First-principles data

Gd$_2$Pt$_3$InGa$_4$ (space group Cmc2$_1$, no. 36), 155Gd Mössbauer spectrum
functional: r²SCAN
mean IS (vs. SmPd$_3$ source): 0.48 mm/s